Computed values

According to DFT-r2SCAN, Y2MgCo5B2 [P4/mbm] has a ΔE_hull of 150 meV/atom, an E_coh of 4.76 eV atom⁻¹, a DOS at E_F of 0.49 per eV per atom, an unrenormalised electronic heat capacity coefficient of 11.5 mJ/(mol K²) and a ρ of 6.68 g/cc.
According to PBEsol+DMFT, FeSi2 [Fm-3m, cubic] has a linear specific heat coefficient γ of 9.309 mJ/(mol K²).
At the r²SCAN+rVV10 level, BaSrAs4 [Pm] shows a vibrational contribution to the entropy at 50 K of 34.8 J/(mol K), a vibrational contribution to the entropy at 100 K of 96.6 J/(mol K), a vibrational contribution to the entropy at 200 K of 184.8 J/(mol K), a vibrational contribution to the entropy at 298 K of 241.2 J/(mol K), a vibrational contribution to the entropy at 600 K of 343.8 J/(mol K) and a vibrational contribution to the entropy at 1000 K of 420.0 J/(mol K).
According to DFT-r2SCAN, Ir4FeCa2Ge3 [P-4m2, tetragonal] has a ΔE_hull of 12 meV/atom, an E_coh of 5.53 eV atom⁻¹, a DOS at E_F of 0.34 per eV per atom, an unrenormalised electronic heat capacity coefficient of 8.0 mJ/(mol K²), a ρ of 10.52 g/cc and a formation enthalpy with spin-orbit coupling of -0.612 eV atom⁻¹.
At the DFT-r2SCAN level, Rh3LaGeB [Cmcm, orthorhombic] shows a ΔE_hull of 48 meV/atom, an E_coh of 5.84 eV atom⁻¹, a DOS at E_F of 0.28 per eV per atom, an unrenormalised electronic heat capacity coefficient of 4.02 mJ/(mol K²) and a ρ of 8.61 g/cc.
At the DFT-r2SCAN level, AgLaSi [P63mc, hexagonal] shows a ΔE_hull of 0.0 meV/atom, an E_coh of 4.45 eV atom⁻¹, a DOS at E_F of 0.15 per eV per atom, an unrenormalised electronic heat capacity coefficient of 1.05 mJ/(mol K²) and a ρ of 6.43 g/cc.
At the PBEsol+DMFT level, Co3RuY2 [R-3m, rhombohedral] shows a linear specific heat coefficient γ of 29.862 mJ/(mol K²).
At the DFT-r2SCAN level, AuSn4 with 3 of 16 Sn atoms replaced by Zn (remark: it fails the test of stability) shows a ΔV/V on formation from the elements of 3.50 %, a formation energy of -0.0642 eV/atom and a decomposition energy (compound minus competing phases) of 0.049 eV/atom.